{"formula": "C4H4O4Pb", "sg": "P21/c, monoclinic", "xc": "r2SCAN+rVV10", "lead 6s occupation number per atom": 1.9, "occupied Pb 6s band center relative to the valence band maximum [eV]": -5.16, "lead 6p occupation number per atom": 0.9, "occupied Pb 6p band center relative to the valence band maximum [eV]": -3.75, "hydrogen 1s occupation number per atom": 0.7, "occupied H 1s band center relative to the valence band maximum [eV]": -4.95}
{"formula": "VZnAl2", "sg": "I-4m2, tetragonal", "xc": "r2SCAN", "interband ε2 at 3 eV": 17, "interband ε2 at 5 eV": 18}
{"formula": "CoGeOSe", "sg": "Pca21, orthorhombic", "xc": "r2SCAN", "hole effective mass along the c axis [m0]": 1.4, "mh* along a [m0]": 1.9, "effective hole mass parallel to b [m0]": 9.7}
{"formula": "Mg2Co3CrS8", "sg": "R-3m, rhombohedral", "xc": "r2SCAN", "phonon cutoff frequency [cm-1]": 431, "frequency of the highest longitudinal optical (LO) mode at the Γ point [cm-1]": 412, "phonon band center [cm-1]": 271, "ΘD from the first moment of the phonon DOS [K]": 520, "largest phonon band gap [cm-1]": 6, "zero-point energy (ZPE) [meV atom⁻¹]": 50.4}